Calculated properties

- MoPO4 in Cmcm, #63, at T = 300 K: r2SCAN+U lattice thermal conductivity (k_L) 25 W/mK, isotopically pure lattice thermal conductivity 26 W/mK, phonon thermal conductivity for a grain size of 100 nm 12 W/mK, lattice thermal diffusivity 11 mm²/s, volumetric heat capacity at constant volume 2.27 MJ/(m³ K), heat-capacity-weighted anharmonic linewidth-to-frequency ratio in percent 0.93
- Mo2IrPt in Pmm2, #25: r2SCAN avg. Im ε_inter for λ from 800 to 2500 nm 39
- Mg2Pd4SnSb in R-3m, #166: r2SCAN unscreened Drude plasma energy 6.46 eV, minimum principal-axis bare plasma energy ħω_p,min 6.31 eV, lowest-energy plasmon 1.97 eV, transparency bandwidth above the plasmon resonance 0.00 eV, plasmonic FOM (−Re ε/Im ε) at 633 nm 0.06, solar absorptivity of the opaque material 36 %
- tetragonal WSi2 in I4/mmm: r2SCAN's bands fitted to HSE06's (with spin-orbit coupling) bandgap of the input band structure (HSE06 with spin-orbit coupling, negative if the bands overlap) -1.37 eV
- CeRu2Al10 in Cmcm, #63: r2SCAN Fermi-level density of states 0.25 per eV per atom
- CaHoV2O6 in Pc, #7: HSE06 (remark: 4f levels left out) calculated lowest direct bandgap 2.02 eV
- SrMgIrGa in R3m, #160: PBEsol lowest zone-center optical phonon frequency (negative if imaginary) 79.68 cm^-1, phonon-induced electrical resistivity parallel to the basal plane at 300 K 22.95 μΩ cm, phonon-limited resistivity along the c axis at 300 K 151.4 μΩ cm, electron-phonon coupling constant λ 0.532, electron mean free path λ (300 K) 5.170 nm
- W2IrPtNi2 in P4mm: r2SCAN (remark: doubtful) density of states N(E) averaged over approximately E_F ± 0.2 eV 0.879 states/eV per atom
- Nb2MoReSe8 in P3m1, #156, -1% (0001) biaxial strain: r2SCAN+rVV10 cell parameter a 3.374 angstrom, unit cell dimension c 25.67 angstrom, theoretical density 7.215 g/cm3, average nearest-neighbor distance ⟨d_NN⟩ 2.550 angstrom, minimum first-shell distance around Mo 2.541 angstrom, maximum first-shell Mo–neighbour separation r_max 2.546 angstrom
- Cu2Al2Se3Te in C2: PBEsol m_h* (harmonic average over directions) 0.274 m₀, G_Hill 28.37 GPa, VRH Young's modulus 74.80 GPa, VRH Poisson's ratio 0.319, polycrystalline longitudinal sound velocity 4.608 km/s
- β-RuP4, N_P, 2i position, fractional coordinates 0.27, 0.43, 0.45: r2SCAN with HSE06 band edges (remark: further charges may be stable) (-1/0) acceptor level above the valence band 1.60 eV, (-1/0) acceptor level below the conduction band 0.33 eV
- AgGa(SeO3)2 in Pnma, #62: r2SCAN main component V_zz of the EFG tensor at Ag 3.95 ×10²¹ V/m², (V_xx − V_yy)/V_zz at the Ag site 0.14, main component V_zz of the EFG tensor at Ga -2.94 ×10²¹ V/m², (V_xx − V_yy)/V_zz at the Ga site 0.14, Ga quadrupolar coupling constant C_Q (absolute value) 12.2 MHz, highest-frequency Ga NQR line 6.09 MHz